Crystal & Functional & Result \\
\hline
thoreaulite (SnTa$_{2}$O$_{6}$) & r²SCAN & depth of the self-trapped electron's level 0.93 eV; electron self-trapping energy 0.19 eV; depth of the level of an electron self-trapped on Ta 0.93 eV \\
behierite (tantalum borate) & r²SCAN & depth of the self-trapped electron's level 0.87 eV; electron self-trapping energy 0.31 eV; depth of the level of an electron self-trapped on B 0.00 eV \\